Computed values

r2SCAN+U run on strontium nickel titanium oxide SrNi2Ti2O7 [#42] finished: ΔE_f = -2.64 eV per atom
RPBE run on molybdenum antimonide MoSb2 [#12], (20-1) facet finished: ΔE_O (RPBE) = 0.59 eV, ΔE_C (RPBE) = 2.81 eV, RPBE adsorption energy of C relative to that of O = 2.22 eV
r2SCAN shifted to the HSE06 gap run on potassium mercury beryllium fluoride KHgBe2F8 [#12] finished: refractive index at 16° from [001] at a wavelength of 589 nm = 0.77, 589 nm refractive index along an indicatrix axis inclined at 12° to b = 0.94, index of refraction at 18° to the a-axis for a wavelength of 589 nm = 1.67
r²SCAN run on IrZnAsO6 [#163] finished: Pugh's ratio B/G = 2.38, longitudinal sound velocity = 5.76 km s⁻¹, shear wave velocity = 2.99 km s⁻¹, average elastic wave velocity v_m = 3.35 km s⁻¹, θ_D = 455 K, κ_L,min = 1.4 W/(m K)